Formula & Space group & Functional & Remark & Result \\
\hline
LaPdGa$_{2}$Ge & Imm2, No. 44 & PBEsol & - & unit cell volume (Z = 2) 190.5 Å³; volume per atom 19.05 Å³ \\
Cu$_{2}$IrO$_{4}$ & Imma, No. 74 & r2SCAN & - & unit cell volume 307.7 Å³; number of formula units Z 4 \\
CrPt$_{2}$Cd & P4/mmm, No. 123 & HSE06 & - & unit cell volume 63.32 Å³; number of formula units Z 1 \\
ordered Ta$_{0.5}$Nb$_{0.5}$WCo$_{4}$ & P3m1, No. 156 & r2SCAN & - & unit cell volume 144.4 Å³; number of atoms in the cell 12 \\
SnN$_{2}$Se$_{2}$ & C2/m, No. 12 & r2SCAN+rVV10 & - & unit cell volume (Z = 2) 246.6 Å³ \\
ZrTiSi & P4/nmm, No. 129 & PBEsol & - & unit cell volume 104.3 Å³; number of atoms in the cell 6 \\
Sc$_{3}$ZrN & Pm-3m, No. 221 & r2SCAN & - & unit cell volume 95.65 Å³; number of formula units Z 1; volume per atom 19.13 Å³ \\
Ca$_{6}$Se$_{5}$ & C2/m, No. 12 & r2SCAN+rVV10 & - & unit cell volume 607.9 Å³; number of formula units Z 2; volume per atom 27.63 Å³ \\
MgZn$_{4}$CdO$_{6}$ & P3m1, No. 156 & MACE-MPA-0 (machine-learned potential) & - & unit cell volume (Z = 1) 156.7 Å³ \\
LaLuAl$_{2}$O$_{6}$ & P4/mmm, No. 123 & OFR2 & - & unit cell volume (Z = 1) 102.4 Å³; volume per atom 10.24 Å³ \\
C18H8N4O2 & P21/c & MACE-MPA-0+D3(BJ) (machine-learned potential) & doubtful: it relaxed to a cell whose proportions differ from the given one's by over 8% & unit cell volume 641.0 Å³; number of atoms in the cell 64 \\
NaAuS$_{3}$ & C2/c, No. 15 & mBEEF & - & unit cell volume (20 atoms) 529.7 Å³ \\
CrGeTe$_{3}$ & R-3, No. 148 & rev-vdW-DF2 & - & unit cell volume (hexagonal axes) 835.2 Å³; number of atoms in the cell 30; volume per atom 27.84 Å³ \\
Ge$_{7}$S$_{5}$SeTe & R3m, No. 160 & PBEsol & - & unit cell volume (hexagonal axes) 865.4 Å³; number of atoms in the cell 42 \\
NiAs-type PtSn & P63/mmc & PBEsol & - & unit cell volume (4 atoms) 80.13 Å³ \\
Ce$_{3}$NpZr$_{2}$N$_{6}$ & C2/m, No. 12 & r2SCAN & - & unit cell volume (Z = 2) 344.9 Å³ \\